* PdCo3 (space group P-6m2): PET-OMat-S (machine-learned potential) unit cell volume (4 atoms) 48.58 Å³, volume per atom 12.15 Å³
* NaCl-type SrO: WC unit cell volume 135.1 Å³, number of formula units Z 4
* fcc Ti: GFN1-xTB (tight binding) unit cell volume 73.32 Å³, number of atoms in the cell 4
* Cr5Ge (space group R-3m): r2SCAN unit cell volume (hexagonal axes) 1069 Å³, number of atoms in the cell 72, volume per atom 14.85 Å³
* NbRh3 (space group Pm-3m): MS1 unit cell volume (Z = 1) 57.33 Å³
* Na4Sn2P2Cl3 (space group R-3m): r2SCAN unit cell volume (hexagonal axes, 33 atoms) 756.4 Å³
* Ga<sub>3</sub>In<sub>3</sub>As<sub>4</sub>P<sub>2</sub> (space group P3m1): PBEsol unit cell volume 293.9 Å³, number of formula units Z 1
* SrNiSn3 (space group I4mm): MS-B86bl unit cell volume 246.4 Å³, number of atoms in the cell 10
* AlRhF6 (space group R-3): PET-MAD-S 1.6+D3(BJ) (machine-learned potential) unit cell volume (hexagonal axes) 261.5 Å³, number of formula units Z 3
* NiTa<sub>4</sub> (space group I4/m): BEEF-vdW unit cell volume (10 atoms) 170.4 Å³
* CaKP (space group P6<sub>3</sub>/mmc): r²SCAN+rVV10 unit cell volume (6 atoms) 148.9 Å³, volume per atom 24.82 Å³
* B1 HfC: PBE unit cell volume (Z = 4) 100.3 Å³